First-principles data

CsRb2H3 (space group #164) / r²SCAN+rVV10 / electron DOS effective mass 1.1 m_e / effective density of states at the conduction band edge at 300 K 3e+19 cm⁻³ / splitting between the lowest and second-lowest conduction bands 0.97 eV / hole mass 0.95 m_e / hole DOS effective mass 1.6 m_e / N_v at 300 K 4.9e+19 cm⁻³
FeCo4Ni4 (space group #139) / r²SCAN / log-log slope of magnetic moment versus volume 0.42 / incompressibility K 218 GPa
non-modulated tetragonal Ni2FeGa / r²SCAN / magnetic polarization J 1.04 T / P(E_F) -71 % [experimental value: Ni2FeGa (orthorhombic martensite): saturation moment per atom = 0.792 μB (5 K)]
Pnma tin monosulfide (100) on P-3m1 AgScSe2(10-10) / r²SCAN+rVV10 with HSE06 band edges / barrier height for holes going from SnS to AgScSe2 0.339 eV / barrier height for electrons going from AgScSe2 to SnS 0.218 eV
Si2N2O (space group #36), C-vacancy pair (C_N–V_O) / PBE0 (remark: at or just beyond a band edge in HSE06) / (2-/3-) triple acceptor level above the valence band 7.12 eV / (2-/3-) triple acceptor level below the conduction band 0.24 eV
Cr2Mn (space group #63), ε_biax = -0.8% in the (010) plane / r²SCAN / calculated band gap 0.0 eV
Zr2Sn (space group #139) / HISS / lowest zone-centre optic mode frequency (negative when imaginary) 154.7 1/cm
LaAlTa2O8 (space group Imm2) / MACE-MPA-0 (machine-learned potential) / B_0 146 GPa
La2Co2Zn15 (space group #166) / r²SCAN / average Bader charge of La 1.40 e / average Bader charge of Co -0.14 e / average Bader charge of Zn -0.17 e
CaLaAgSe3 (space group #63) / r²SCAN+rVV10 / modulus of elasticity in shear 14.8 GPa / Young's modulus of elasticity 40.2 GPa / Poisson's ratio 0.36 / ρ_calc 5.57 g/cm3 / incompressibility K 47.6 GPa / universal anisotropy factor A_U 8.2
Fm-3m Co2MnSi(110)/R-3m barium orthovanadate (01-12) / r²SCAN+rVV10 (remark: this method failed a lab check: work of separation) / work of interfacial separation 0.81 J/m^2
TiMnNiAl (space group F-43m) / r²SCAN / ⟨V_Bader⟩(Ti) 9.3 Å^3 / ⟨V_Bader⟩(Mn) 16.2 Å^3 / ⟨V_Bader⟩(Ni) 17.3 Å^3 / ⟨V_Bader⟩(Al) 6.9 Å^3
Cu2FeF6 (space group #14) / r²SCAN+U shifted to the HSE06 gap / optical absorption edge at 10 μm⁻¹ (direct transitions only) 1.50 eV / η_max of an ideal 0.5 μm thick solar cell (direct transitions only) 27.6 %
Pd5As3 (space group #15) / r²SCAN+rVV10 / formation enthalpy -0.3 eV/atom
Ca4Ir7Sb6 (space group #229) / r²SCAN (remark: metallic, and in good metals electrons carry most of the heat) / electronic thermal conductivity from the Wiedemann–Franz law at 300 K 7.6 W/m-K / bulk modulus divided by modulus of rigidity 1.70 / v_l 4.57 km/s / transverse acoustic velocity 2.62 km/s / average acoustic velocity 2.91 km/s / Debye temperature θ_D 322 K / lower limit of lattice thermal conductivity 0.75 W/m-K
C11H10O4 (space group P-1) / HSE / calculated band gap 3.2 eV
ordered CaS0.5Te0.5 (space group #166) / PET-OMAD-S (machine-learned potential) / polycrystalline shear modulus in the Voigt-Reuss-Hill approximation 32.26 GPa / VRH-averaged elastic modulus E 79.43 GPa / elastic constant C11 89.05 GPa / elastic constant C12 26.52 GPa / elastic constant C13 32.23 GPa / elastic constant C33 83.09 GPa
I4/mmm TiAl3(112) on Pnma BaH2(100) / r²SCAN+rVV10 (remark: this method failed a lab check: work of separation) / work of interfacial separation 1.34 J/m^2
ThMnPo3 (space group #63) / r²SCAN+rVV10 / V/N 32 Å³/atom
SmErCr2O8 (space group #22) / r²SCAN+U / formation enthalpy -2.8 eV/atom
amorphous Si0.67Zr0.24B0.09O1.521N0.29 / r²SCAN+rVV10 (remark: a learned potential made the glass) / isochoric specific heat capacity from harmonic phonons at 100 K 0.222 J/g·K / isochoric specific heat capacity from harmonic phonons at 150 K 0.350 J/g·K / isochoric specific heat capacity from harmonic phonons at 200 K 0.456 J/g·K / isochoric specific heat capacity from harmonic phonons at 250 K 0.545 J/g·K / isochoric specific heat capacity from harmonic phonons at 300 K 0.618 J/g·K / isochoric specific heat capacity from harmonic phonons at 400 K 0.728 J/g·K
Bi3TaO7 (space group #2), electron transport / HSE06 + SOC / Seebeck coefficient α for a doping density of 1e+18/cm³ at 900 K -758 μV/K / Seebeck coefficient α for a doping density of 1e+19/cm³ at 900 K -559 μV/K / Seebeck coefficient α for a doping density of 1e+20/cm³ at 900 K -360 μV/K / Seebeck coefficient α for a doping density of 1e+21/cm³ at 900 K -156 μV/K
Cr3Si on In2AsP(110) / r²SCAN with HSE06 band edges (remark: this method failed a lab check: a barrier's change between two contacts on one III–V crystal; this method failed a lab check: a barrier's change between two nitrides or other such compounds on Si or Ge) / barrier height Φ_Bn -0.36 eV / barrier height Φ_Bp 1.11 eV
Na2UO3(IO3)4 (space group #5) / r²SCAN / average Bader charge of Na 0.91 e / average Bader charge of U 3.05 e / average Bader charge of I 2.70 e / average Bader charge of O -1.04 e